Computed values

| Formula | Space group | Case | Theory | Remark | Result |
|---|---|---|---|---|---|
| ZrAuAl | F-43m | - | r2SCAN | - | K/μ 2.12; longitudinal wave velocity 4.97 km/s; shear-wave speed cs 2.67 km/s; Debye sound velocity vD 2.98 km/s; Debye temperature (ΘD) 323 K; minimum phonon thermal conductivity 0.76 W/m-K |
| La10MgTi7O30 | P3 | - | r2SCAN | - | electron density-of-states effective mass 8.5 m_e; effective density of states in the conduction band at room temperature 6.3e+20 cm^-3; energy separation between the two lowest conduction bands 0.00 eV; hole mass 4.2 m_e; valence-band density-of-states effective mass 6.6 m_e; effective density of states for holes at room temperature 4.3e+20 cm^-3 |
| amorphous Zr15.6Ta8.1Si5.2Y3.6O67.4 | - | - | r2SCAN+rVV10 | a learned potential made the glass | mean Born effective charge (BEC) on oxygen atoms -2.40 e; mean Born effective charge (BEC) on silicon atoms 3.67 e; mean Born effective charge (BEC) on tantalum atoms 5.76 e; mean Born effective charge (BEC) on yttrium atoms 3.99 e; mean Born effective charge (BEC) on zirconium atoms 5.17 e |
| ZrMn2O6 | P-31m | - | PBEsol+DMFT | not the ground state | largest screened d-shell local moment in the paramagnetic phase 2.910 μ_B; largest equal-time local magnetic moment of any d shell 3.113 μ_B |
| Fr2Cd2S3 | C2/m | - | r2SCAN+rVV10 | - | enthalpy of formation -1.06 eV per atom |
| hafnium digermanide | Fddd | - | r2SCAN | - | stiffness coefficient c11 239 GPa; stiffness coefficient c12 34.3 GPa; stiffness coefficient c13 90.0 GPa; stiffness coefficient c22 238 GPa; stiffness coefficient c23 40.9 GPa; stiffness coefficient c33 325 GPa |
| Tl2AgGaF6 | Fm-3m | - | r2SCAN | - | energy above hull (E_hull) 0.0 meV per atom; cohesive energy per atom 3.75 eV per atom; density ρ 7.31 g/cm3; ΔEf with SOC -2.189 eV per atom |
| SrCa2Sb2 | P-3m1 | - | r2SCAN+rVV10 | - | ω_max 223 cm^-1; highest LO phonon frequency at Γ 215 cm^-1; ⟨ωph⟩ 123 cm^-1; ΘD from the first moment of the phonon DOS 237 K; width of the widest forbidden frequency range between phonon bands 8 cm^-1; E_ZPE 23.0 meV per atom |
| C12H12GdNaO12 | C2221 | - | HSE06 | - | computed energy band gap 3.78 eV |
| Ta5Nb3 | Im-3m | - | rev-vdW-DF2 | without LO-TO splitting | highest optical phonon frequency at Γ 191 cm^-1 |
| Na3SiSe4 | P21/c | V_{Si}, 4e position (0.11, 0.22, 0.03), grown under conditions most conducive to this defect | r2SCAN+rVV10 with HSE06 band edges | further charges may be stable | energy of formation for net charge 0 with the electron chemical potential at the VBM 0.87 eV; energy of formation for net charge -1 with the electron chemical potential at the VBM 2.78 eV; energy of formation for net charge -2 with the electron chemical potential at the VBM 5.11 eV |
| Ba2AuP | Fm-3m | - | r2SCAN+rVV10 | without LO-TO splitting | highest optical phonon frequency at Γ 148 cm^-1 |
| LaAgOSe | P4/nmm | H_{i}^0, 32-site supercell, all Δμ = 0 relative to the elemental phases | HSE06 | doubtful: it includes the strain energy of another functional's geometry | formation energy 2.39 eV |
| SrCu3O4 | P4/mmm | - | HSE06 | - | largest sphere-integrated Cu moment magnitude 0.72 μ_B |
| CuCrSbO6 | P42nm | at 300 K | r2SCAN+U | - | median heat-carrier MFP 47 nm; median phonon group velocity (heat-carrying modes) 3.8 km/s; κ-weighted median phonon relaxation time 10 ps |
| Th6Si2PTe3 | C2/m | - | r2SCAN+rVV10 | - | N(EF) with SOC 0.55 per eV per atom |